Simulation summary

According to PBEsol, hcp Pd has an elastic constant C13 of 146.5 GPa, an elastic constant C33 of 301.0 GPa, an elastic constant C44 of 32.26 GPa, a Poisson's ratio (Hill average) of 0.398, a longitudinal speed of sound in a polycrystal of 4.648 km/s and a transverse speed of sound in a polycrystal of 1.913 km/s. Measurements on Pd (Fm-3m) find a transverse speed of sound of 1.958 km/s (298 K, quasi-isotropic). Measurements on Pd (cubic, Fm-3m) find a longitudinal speed of sound of 4.64 km/s (0 K). Measurements on Pd (fcc, Fm-3m) find a Poisson's ratio of 0.39.

At the rev-vdW-DF2 level, AsAt3 (R-3) shows an elastic constant C13 of 7.85 GPa, an elastic constant C33 of 22.84 GPa, an elastic constant C44 of 6.85 GPa and a Poisson's ratio (Hill average) of 0.255.

According to PBEsol, trigonal Zn2Sr2O2SeTe (P3m1) has an elastic constant C13 of 32.58 GPa, an elastic constant C33 of 76.77 GPa, an elastic constant C44 of 25.82 GPa, a Poisson's ratio (Hill average) of 0.289, a longitudinal speed of sound in a polycrystal of 4.201 km/s and a transverse speed of sound in a polycrystal of 2.287 km/s.

At the r2SCAN+rVV10 level, tetragonal MoCu2Te4 (I-42m) shows an elastic constant C13 of 11.21 GPa, an elastic constant C33 of 30.33 GPa, an elastic constant C44 of 12.57 GPa and a Poisson's ratio (Hill average) of 0.220.